Calculated properties

| compound | space group | functional | interband ε_2 at 3 eV | interband ε_2 at 5 eV |
|---|---|---|---|---|
| Sc2MgRh | P4/mmm | DFT-r2SCAN | 7.6 | 9.2 |
| Hf3Te4 | C2/m | r²SCAN+rVV10 | 9.5 | 9.5 |